Computed values

rVV10 predicts that beta-AgI (P63mc) has an energy of formation of -0.19 eV per atom. In experiments on it, the formation enthalpy is -14.9 kcal/mol (hexagonal).